First-principles data

Calculations on Ag7Pt3 (C2/m) with r2SCAN meta-GGA yield an E_above_hull of 44 meV per atom, a cohesive energy per atom of 3.72 eV/atom, a D(EF) of 0.32 per eV per atom, a band value of the electronic specific heat coefficient of 7.4 mJ/(mol K²), a density ρ of 13.47 g/cc and a formation energy with SOC of 0.011 eV/atom.
Calculations on AlFe2 (I41/amd) with r2SCAN meta-GGA yield an E_above_hull of 48 meV per atom, a cohesive energy per atom of 4.49 eV/atom, a D(EF) of 0.47 per eV per atom, a band value of the electronic specific heat coefficient of 3.33 mJ/(mol K²) and a density ρ of 6.16 g/cc.
Calculations on FeCoPd3 (P21/m) with r2SCAN meta-GGA yield an E_above_hull of 62 meV per atom, a cohesive energy per atom of 4.41 eV/atom, a D(EF) of 0.60 per eV per atom, a band value of the electronic specific heat coefficient of 7.10 mJ/(mol K²) and a density ρ of 10.48 g/cc.
Calculations on As2LaPd2Sr (P-3m1) with r2SCAN meta-GGA yield an E_above_hull of 0.0 meV per atom, a cohesive energy per atom of 4.54 eV/atom, a D(EF) of 0.24 per eV per atom, a band value of the electronic specific heat coefficient of 3.42 mJ/(mol K²) and a density ρ of 7.06 g/cc.
Calculations on Ta6W3Mo (P21/m) with r2SCAN meta-GGA yield an E_above_hull of 21 meV per atom, a cohesive energy per atom of 7.82 eV/atom, a D(EF) of 0.88 per eV per atom, a band value of the electronic specific heat coefficient of 20.8 mJ/(mol K²), a density ρ of 16.93 g/cc and a formation energy with SOC of -0.093 eV/atom.
Calculations on CoRhY4 (C2/c) with r2SCAN meta-GGA yield an E_above_hull of 63 meV per atom, a cohesive energy per atom of 4.76 eV/atom, a D(EF) of 0.57 per eV per atom, a band value of the electronic specific heat coefficient of 7.98 mJ/(mol K²) and a density ρ of 5.75 g/cc.
Calculations on AgNi5Se8 (F-43m) with r2SCAN meta-GGA yield an E_above_hull of 32 meV per atom, a cohesive energy per atom of 3.61 eV/atom, a D(EF) of 0.52 per eV per atom, a band value of the electronic specific heat coefficient of 17.1 mJ/(mol K²) and a density ρ of 6.52 g/cc.
With r2SCAN meta-GGA, we obtain for Ag5La6Y (Cmmm) an E_above_hull of 70 meV per atom, a cohesive energy per atom of 3.67 eV/atom, a D(EF) of 0.78 per eV per atom, a band value of the electronic specific heat coefficient of 22.2 mJ/(mol K²) and a density ρ of 7.04 g/cc.
Calculations on Ca2In3Ir2Zn (Cm) with r2SCAN meta-GGA yield an E_above_hull of 39 meV per atom, a cohesive energy per atom of 3.88 eV/atom, a D(EF) of 0.46 per eV per atom, a band value of the electronic specific heat coefficient of 8.64 mJ/(mol K²), a density ρ of 8.42 g/cc and a formation energy with SOC of -0.487 eV/atom.
Calculations on Co3Rh5 (Cmmm) with r2SCAN meta-GGA yield an E_above_hull of 57 meV per atom, a cohesive energy per atom of 5.14 eV/atom, a D(EF) of 0.97 per eV per atom, a band value of the electronic specific heat coefficient of 18.32 mJ/(mol K²) and a density ρ of 11.04 g/cc.
Calculations on InNbTi2 (P4/mmm) with r2SCAN meta-GGA yield an E_above_hull of 0.0 meV per atom, a cohesive energy per atom of 4.75 eV/atom, a D(EF) of 0.87 per eV per atom, a band value of the electronic specific heat coefficient of 8.16 mJ/(mol K²) and a density ρ of 6.87 g/cc.
With r2SCAN meta-GGA, we obtain for RhRuSbZn (F-43m) an E_above_hull of 99 meV per atom, a cohesive energy per atom of 4.20 eV/atom, a D(EF) of 0.44 per eV per atom, a band value of the electronic specific heat coefficient of 4.16 mJ/(mol K²), a density ρ of 10.85 g/cc and a formation energy with SOC of -0.254 eV/atom.
With r2SCAN meta-GGA, we obtain for Ag16MgSr2 (R3m) an E_above_hull of 16 meV per atom, a cohesive energy per atom of 2.82 eV/atom, a D(EF) of 0.33 per eV per atom, a band value of the electronic specific heat coefficient of 14.8 mJ/(mol K²) and a density ρ of 8.36 g/cc.
Calculations on Ge2RhZr (Pbam) with r2SCAN meta-GGA yield an E_above_hull of 8 meV per atom, a cohesive energy per atom of 5.47 eV/atom, a D(EF) of 0.59 per eV per atom, a band value of the electronic specific heat coefficient of 5.60 mJ/(mol K²) and a density ρ of 8.56 g/cc.
With r2SCAN meta-GGA, we obtain for C4SiV6 (Cmcm) an E_above_hull of 43 meV per atom, a cohesive energy per atom of 6.36 eV/atom, a D(EF) of 0.51 per eV per atom, a band value of the electronic specific heat coefficient of 13.2 mJ/(mol K²) and a density ρ of 5.67 g/cc.
With r2SCAN meta-GGA, we obtain for MgNb5O8 (P4/m) an E_above_hull of 235 meV per atom, a cohesive energy per atom of 6.42 eV/atom, a D(EF) of 0.13 per eV per atom, a band value of the electronic specific heat coefficient of 4.3 mJ/(mol K²) and a density ρ of 5.92 g/cc.